{"compound": "CsCrTiF6", "space_group": "C2", "method": "r²SCAN+U", "electron DOS mass m_de [m_0]": 6.2, "effective DOS N_c (T = 300 K) [per cm³]": 3.8e+20, "gap to the next-higher conduction band in the same spin channel [eV]": 0.07, "energy separation to the opposite-spin conduction band minimum [eV]": 0.70, "hole effective mass [m_0]": 9.9, "m*_DOS,h [m_0]": 10}
{"compound": "CaBi2B4O10", "space_group": "P-1", "method": "DFT-r2SCAN", "electron DOS mass m_de [m_0]": 4.8, "effective DOS N_c (T = 300 K) [per cm³]": 2.7e+20, "energy of the next conduction band above the lowest one [eV]": 0.24, "hole effective mass [m_0]": 3.7, "m*_DOS,h [m_0]": 7.0, "valence band effective density of states N_v at 300 K [per cm³]": 4.7e+20}
{"compound": "Ca4Ru6O19", "space_group": "I23", "method": "DFT-r2SCAN", "electron DOS mass m_de [m_0]": 3.0, "effective DOS N_c (T = 300 K) [per cm³]": 1.3e+20, "gap to the next-higher conduction band in the same spin channel [eV]": 0.10, "hole effective mass [m_0]": 10, "m*_DOS,h [m_0]": 13, "valence band effective density of states N_v at 300 K [per cm³]": 1.2e+21}
{"compound": "C12H19Cl3N2O", "space_group": "P1", "method": "r²SCAN+rVV10", "electron DOS mass m_de [m_0]": 11, "effective DOS N_c (T = 300 K) [per cm³]": 9.4e+20, "energy of the next conduction band above the lowest one [eV]": 0.09, "hole effective mass [m_0]": 10, "m*_DOS,h [m_0]": 6.6, "valence band effective density of states N_v at 300 K [per cm³]": 4.2e+20}